compound  symmetry  theory  result
Pd2Cu2Au3  C2/m  r2SCAN  Cu quadrupolar coupling constant C$_{Q}$ (absolute value) 5.53 MHz; position of the highest-frequency peak in the copper NQR spectrum 2.84 MHz
TiTaSn  I4/mmm  r2SCAN  Ta quadrupolar coupling constant C$_{Q}$ (absolute value) 1249 MHz; position of the highest-frequency peak in the tantalum NQR spectrum 264 MHz; electric field gradient V$_{zz}$ at Sn -4.84 ×10²¹ V/m²; Sn-site field-gradient asymmetry parameter 0.00
Cs$_{2}$Li$_{2}$PuS$_{4}$  C2/m  r2SCAN+rVV10  Li quadrupolar coupling constant C$_{Q}$ (absolute value) 0.056 MHz; position of the highest-frequency peak in the lithium NQR spectrum 0.031 MHz
PuIBr  C2/m  r2SCAN+rVV10  Br quadrupolar coupling constant C$_{Q}$ (absolute value) 16.1 MHz; position of the highest-frequency peak in the bromine NQR spectrum 8.86 MHz